DFT results

At the HSE06 level, C replacing Si in low quartz (SiO₂) shows a charge-state transition level (+2/+1) referenced to the VBM of 0.52 eV, a charge-state transition level (+2/+1) under the CBM of 7.29 eV, a charge-state transition level (+1/0) referenced to the VBM of 0.77 eV, a charge-state transition level (+1/0) under the CBM of 7.04 eV, a charge-state transition level (0/−2) referenced to the VBM of 7.35 eV and a charge-state transition level (0/−2) under the CBM of 0.46 eV.

According to r²SCAN, SrGaAlS4 [P4/nbm] (at 300 K) has a phonon frequency below which 50% of the heat is carried for a grain size of 100 nm of 92 cm⁻¹ and a phonon frequency below which 90% of the heat is carried for a grain size of 100 nm of 208 cm⁻¹.

According to r²SCAN with HSE06 band edges, a Bi antisite on the Sc site in Bi₃ScO₆ [R3̄, #148] (Wyckoff position 3a (0, 0, 0)) (remark: further charges may be stable) has a PL band width W(300 K) for electron capture by the +2 state of 0.66 eV.

At the PBEsol + SOC level, Zr₅AlSn₃ [P6₃/mcm, #193] shows a T_c (μ* = 0.10) of 0.90 K and a T_c (μ* = 0.16) of 0.17 K.

According to r²SCAN, Ir-193 Mossbauer data on BaIrF₆ [R3̄m, #166] has an isomer shift (IS) at the Ir site relative to Ir metal of -1.60 mm/s.

At the MS-B86bl level, HfVFeNi [P4mm] shows a DOS within ~0.4 eV of E_F of 0.904 states/eV per atom.

At the r²SCAN+U level, VO₂(M2) [C2/m, #12] shows a NN V–O separation of 1.77 angstrom.

According to r²SCAN+U, hexagonal MnInO₃ [P6₃cm, #185] has an rms atomic displacement of manganese per Cartesian direction at 0 K of 0.039 angstrom, an rms atomic displacement of indium per Cartesian direction at 0 K of 0.033 angstrom and an rms atomic displacement of oxygen per Cartesian direction at 0 K of 0.054 angstrom.